DFT results

TiMo₅Ga₂ (P-4m2) by r²SCAN → unscreened Drude ħω_p 2.72 eV, smallest eigenvalue of the unscreened plasma frequency tensor 2.53 eV, lowest plasmon energy 21.21 eV, percentage of solar radiation absorbed by an opaque slab 38 %, visible light transmittance of a 10 nm film 15 %, energy width ΔE of the hyperbolic window 0.00 eV
Zr₆CuAl₂ (P-62m) by r²SCAN → unscreened Drude ħω_p 3.91 eV, smallest eigenvalue of the unscreened plasma frequency tensor 2.44 eV, lowest plasmon energy 15.75 eV, −ε′/ε″ (633 nm) 0.09, percentage of solar radiation absorbed by an opaque slab 42 %, visible light transmittance of a 10 nm film 22 %
Sc₂ZrAlN (P4/mmm) by r²SCAN → unscreened Drude ħω_p 3.76 eV, smallest eigenvalue of the unscreened plasma frequency tensor 3.51 eV, lowest plasmon energy 8.51 eV, percentage of solar radiation absorbed by an opaque slab 51 %, visible light transmittance of a 10 nm film 16 %, energy width ΔE of the hyperbolic window 0.00 eV
Ca₃Zn₄ (Cmcm) by r²SCAN → unscreened Drude ħω_p 3.67 eV, smallest eigenvalue of the unscreened plasma frequency tensor 2.06 eV, lowest plasmon energy 10.72 eV, −ε′/ε″ (633 nm) 0.94, percentage of solar radiation absorbed by an opaque slab 31 %, visible light transmittance of a 10 nm film 38 %
ZrTa5 (Cmmm) by r²SCAN → unscreened Drude ħω_p 6.75 eV, smallest eigenvalue of the unscreened plasma frequency tensor 6.13 eV, lowest plasmon energy 20.68 eV, −ε′/ε″ (633 nm) 0.99, percentage of solar radiation absorbed by an opaque slab 31 %, visible light transmittance of a 10 nm film 48 %
Ba₃AlGe₃ (Imm2) by r²SCAN → unscreened Drude ħω_p 2.37 eV, smallest eigenvalue of the unscreened plasma frequency tensor 0.85 eV, lowest plasmon energy 10.75 eV, percentage of solar radiation absorbed by an opaque slab 59 %, visible light transmittance of a 10 nm film 33 %, energy width ΔE of the hyperbolic window 0.04 eV
HfIr₂Pt (P4/mmm) by r²SCAN → unscreened Drude ħω_p 5.47 eV, smallest eigenvalue of the unscreened plasma frequency tensor 5.10 eV, lowest plasmon energy 14.00 eV, percentage of solar radiation absorbed by an opaque slab 45 %, visible light transmittance of a 10 nm film 26 %, energy width ΔE of the hyperbolic window 0.00 eV
AgSn₂Te₄ (R-3m) by r2SCAN+rVV10 → unscreened Drude ħω_p 3.24 eV, smallest eigenvalue of the unscreened plasma frequency tensor 2.32 eV, lowest plasmon energy 6.73 eV, percentage of solar radiation absorbed by an opaque slab 53 %, visible light transmittance of a 10 nm film 35 %, energy width ΔE of the hyperbolic window 0.00 eV